MgHfRhIn [P4mm] by r2SCAN => V<sub>zz</sub> at the Mg nucleus 0.45 ×10²¹ V/m², asymmetry parameter of the electric field gradient at Mg 0.00, modulus of the magnesium nuclear quadrupole coupling e²Qq/h 2.19 MHz, highest-frequency Mg NQR line 0.656 MHz, V<sub>zz</sub> at the Hf nucleus 10.3 ×10²¹ V/m², asymmetry parameter of the electric field gradient at Hf 0.00
SrCuAs2 [P4/nmm] by r2SCAN => V<sub>zz</sub> at the Sr nucleus -1.32 ×10²¹ V/m², asymmetry parameter of the electric field gradient at Sr 0.00, modulus of the strontium nuclear quadrupole coupling e²Qq/h 9.74 MHz, highest-frequency Sr NQR line 1.62 MHz, V<sub>zz</sub> at the Cu nucleus 1.67 ×10²¹ V/m², asymmetry parameter of the electric field gradient at Cu 0.00
LiBe2AlTe4 [I-42m] by r²SCAN+rVV10 => V<sub>zz</sub> at the Te nucleus -26.1 ×10²¹ V/m², asymmetry parameter of the electric field gradient at Te 0.44
BaNiCu [P21/m] by r²SCAN+rVV10 => V<sub>zz</sub> at the Ba nucleus -8.13 ×10²¹ V/m², asymmetry parameter of the electric field gradient at Ba 0.79, modulus of the barium nuclear quadrupole coupling e²Qq/h 46.4 MHz, highest-frequency Ba NQR line 25.5 MHz, V<sub>zz</sub> at the Ni nucleus 3.09 ×10²¹ V/m², asymmetry parameter of the electric field gradient at Ni 0.71